Calculated properties

Formula; Space group; Case; Theory; Result
monoclinic Bi₆TiO₁₆P₂; C2; -; DFT-HSE06; "electronic contribution to the dielectric constant 4.67; refraction index 2.16; birefringence 0.081; reflectivity below the band gap 0.135; electronic dipole polarizability 45.4 Å³ per formula unit"
orthorhombic Cu₂AgRh; Pmm2; -; DFT-r2SCAN; atomic volume 13.6 A^3/atom
monoclinic CrMgP₄O₁₂; C2/c; -; r²SCAN+U; "average Bader charge of Mg 1.80 e; average Bader charge of Cr 1.59 e; average Bader charge of P 3.89 e; average Bader charge of O -1.58 e"
rhombohedral Sc₃CF₃; R3̄; -; DFT-HSE06; calculated Eg 0.00 eV
triclinic C₅H₆F₆O₂; P1; -; DFT-HSE06; calculated Eg 7.66 eV
2H-NbSe₂; P6₃/mmc; under +4.5% shear between [11̄00] and [0001]; PBEsol+DMFT; "maximum long-time d-shell magnetic moment in the paramagnetic phase 0.277 Bohr magnetons; largest instantaneous d-shell magnetic moment 1.712 Bohr magnetons; effective mass enhancement 1.203"
orthorhombic ZnGeO₃; Amm2; -; DFT-r2SCAN; "elastic constant C11 280 GPa; elastic constant C12 74.0 GPa; elastic constant C13 66.6 GPa; elastic constant C22 258 GPa; elastic constant C23 65.2 GPa; elastic constant C33 93.5 GPa"
monoclinic SnIrAs; P2₁/c; -; DFT-r2SCAN; absorptive part ε2 of the interband dielectric function averaged from 800 to 2500 nm 30
Y2Ni2Si; Immm; -; DFT-r2SCAN; heat of formation -0.66 eV atom⁻¹
RhTe6Br3; R-3c; -; r²SCAN+rVV10; "largest phonon frequency in the Brillouin zone 207 cm⁻¹; highest zone-center longitudinal optical phonon frequency 207 cm⁻¹; arithmetic mean of the phonon frequencies 113 cm⁻¹; Debye temperature from the first moment of the phonon density of states 216 K; widest gap in the phonon density of states 17 cm⁻¹; ZPE 21.0 meV per atom"
orthorhombic Pt₂NiRb₂Se₄; Fmmm; -; r²SCAN+rVV10; "electron effective mass me* along the c direction 0.49 mₑ; b-axis electron effective mass 1.5 mₑ; electron effective mass along a 3.1 mₑ"
monoclinic IrNb₂Te₆; C2/m; -; r²SCAN+rVV10; DOS(EF) 0.48 per eV per atom
tetragonal Pd₄BaSi₄; I4/m; -; DFT-r2SCAN; "distance between the nearest palladium and silicon atoms 2.42 angstrom; distance between the nearest barium and palladium atoms 3.25 angstrom"
rhombohedral La₈Ge₃SbTe₄; R3̄m; -; r²SCAN+rVV10; "C_abs/V of a small sphere in water (400–700 nm) 12 μm²/μm³; C_abs/V of a small sphere in water (700–1350 nm) 5.7 μm²/μm³"
tetragonal Ti₂ON; P4/mmm; -; DFT-r2SCAN; "plasma energy 6.53 eV; square root of the mean-square Fermi velocity 5.49 ×10⁵ m/s; ρλ 6.62 ×10⁻¹⁶ Ω m²; lowest plasma frequency ωp 6.37 eV; maximum plasma frequency 6.61 eV; ρλ product along the best axis 6.54 ×10⁻¹⁶ Ω m²"
wolframite WNiO₄; -; -; HSE06, on the structure from r²SCAN+U, of the electrons alone, at long wavelengths; "refractive index from the HSE06 hybrid functional 2.223; optical birefringence from the HSE06 hybrid functional 0.129"